compound, symmetry, method, remark, result
Ca4Ni, Pm-3m, DFT-PBEsol, -, cell volume V 165.9 Å³; number of atoms in the cell 5; volume per atom 33.17 Å³
GeSiO4, Imm2, MACE-MPA-0+D3(BJ) (machine-learned potential), -, cell volume V (24 atoms) 456.2 Å³; volume per atom 19.01 Å³
Pt2RhTa3, P4/mmm, PET-MAD-S 1.6 (machine-learned potential), -, cell volume V (6 atoms) 95.87 Å³
Ge5Si, Imm2, PET-MAD-S 1.6 (machine-learned potential), -, cell volume V 268.8 Å³; number of atoms in the cell 12; volume per atom 22.40 Å³
Pd2SeS3, P21, rev-vdW-DF2, doubtful: it relaxed to a cell whose proportions differ from the given one's by over 8%, cell volume V 237.1 Å³; number of formula units Z 2
NiMoB, P4/nbm, DFT-r2SCAN, -, cell volume V 250.7 Å³; number of formula units Z 8
Fe3NiSi4, R3, DFT-r2SCAN, -, "cell volume V (hexagonal axes, Z = 3) 259.4 Å³; volume per atom 10.81 Å³"
LaAu2Ag2, I4/mmm, r²SCAN+SOC, -, cell volume V 220.2 Å³; number of formula units Z 2; volume per atom 22.02 Å³
rock-salt NaF, Fm-3m, DFT-PBE, -, cell volume V (Z = 4) 104.9 Å³; volume per atom 13.11 Å³
GaAgSeS, I212121, DFT (LDA), -, cell volume V 351.3 Å³; number of atoms in the cell 16
Al2Na26P6Te7, P-3, SCAN, -, cell volume V 1112 Å³; number of atoms in the cell 41; volume per atom 27.11 Å³
Pt24Mn7Th, Pm-3m, DFT-r2SCAN, -, cell volume V 495.0 Å³; number of formula units Z 1; volume per atom 15.47 Å³